## Ta3Zn (space group Pm-3n)
r2SCAN results
cell volume: 136.5 Å³
number of atoms in the cell: 8

## Y$_2$Ge (space group #148)
r2SCAN results
volume of the conventional unit cell (hexagonal axes, Z = 72): 5646 Å³

## TiWAl6 (space group P4/mmm)
PET-OMat-S (machine-learned potential) results
cell volume V (8 atoms): 123.4 Å³

## BaCu2Si2N (space group Fmmm)
HSE12 results
conventional cell volume (24 atoms): 400.9 Å³
volume per atom: 16.70 Å³

## RbVMoO6 (space group Pnma)
r2SCAN results
cell volume: 547.9 Å³
number of formula units Z: 4

## MgLuYAl (space group #216)
PET-OMat-S (machine-learned potential) results
volume of the unit cell: 385.3 Å³
number of atoms in the cell: 16

## RuCu (space group P4/mmm)
PBE results
volume of the unit cell (Z = 1): 26.25 Å³

## ZrCl$_3$ (space group #59)
r2SCAN+rVV10 results
unit cell volume: 421.6 Å³
number of formula units Z: 4
volume per atom: 26.35 Å³

## FeSi$_4$P$_4$ (space group #1)
r2SCAN results
cell volume: 142.8 Å³
number of formula units Z: 1

## HfNb2Si6 (space group C222)
MS1 results
unit-cell volume: 269.1 Å³
number of formula units Z: 2

## ScInN2 (space group I41/amd)
SevenNet-0+D3(BJ) (machine-learned potential) results
unit cell volume: 191.8 Å³
number of atoms in the cell: 16

## Ag(NO$_3$)$_2$ (space group #15)
r2SCAN+rVV10 results
conventional cell volume (36 atoms): 488.2 Å³

## SrPSe$_3$ (space group #14)
PET-MAD-S 1.6 (machine-learned potential) results
cell volume V (20 atoms): 546.8 Å³
volume per atom: 27.34 Å³

## MgLiSn (space group #216)
PBE results
conventional cell volume (Z = 4): 265.6 Å³

## GdPd$_7$B (space group #216)
r2SCAN results
volume of the conventional unit cell: 548.6 Å³
number of formula units Z: 4

## CoPt2 (space group P63/mmc)
r2SCAN results
unit-cell volume: 85.44 Å³
number of atoms in the cell: 6

## CdI2-type MgI$_2$
rev-vdW-DF2 results
volume of the conventional unit cell: 102.5 Å³
number of formula units Z: 1
volume per atom: 34.17 Å³

## In4O5(NO3)2 (space group C2)
r2SCAN+rVV10 results
unit-cell volume: 434.5 Å³
number of atoms in the cell: 34

## Zn$_2$PbO$_4$ (space group #65)
r2SCAN results
cell volume V (14 atoms): 176.8 Å³

## Ra3CaPb2O6 (space group P-3m1)
r2SCAN results
unit cell volume: 247.6 Å³
number of atoms in the cell: 12
volume per atom: 20.63 Å³

## PbEuSe$_2$ (space group #123)
r2SCAN results
volume of the conventional unit cell: 117.4 Å³
number of formula units Z: 1

## Zr$_2$MnFeRu$_4$ (space group #139)
r2SCAN+rVV10 results
volume of the conventional unit cell: 243.0 Å³
number of formula units Z: 2

## PdAuO$_2$ (space group #194)
r2SCAN results
volume of the conventional unit cell: 108.3 Å³
number of atoms in the cell: 8

## Cs$_2$AuRhCl$_6$ (space group #164)
r2SCAN results
unit-cell volume (Z = 1): 297.2 Å³

## Tl$_4$GeSb$_2$Te (space group #121)
PET-MAD-S 1.6 (machine-learned potential) results
volume of the unit cell (16 atoms): 579.0 Å³

## KYS$_2$ (space group #194)
PET-OMat-S (machine-learned potential) results
unit-cell volume (Z = 2): 209.6 Å³
volume per atom: 26.20 Å³

## BaAgZnO$_3$ (space group #63)
r2SCAN results
cell volume V (24 atoms): 358.1 Å³
volume per atom: 14.92 Å³

## WCo$_2$ (space group #227)
PET-OMat-S (machine-learned potential) results
conventional cell volume (Z = 8): 288.1 Å³
volume per atom: 12.00 Å³

## KAlTi$_2$O$_6$ (space group #123)
PET-OMat-S (machine-learned potential) results
unit cell volume: 115.5 Å³
number of atoms in the cell: 10

## wurtzite-stannite Cu$_2$ZnSiS$_4$
PBEsol results
unit cell volume (16 atoms): 280.6 Å³
volume per atom: 17.54 Å³

## RbInPo (space group Cmcm)
PBEsol results
unit cell volume: 489.5 Å³
number of atoms in the cell: 12
volume per atom: 40.79 Å³

## PdNiGe (space group #129)
vdW-DF2 results
volume of the conventional unit cell (Z = 2): 92.09 Å³
volume per atom: 15.35 Å³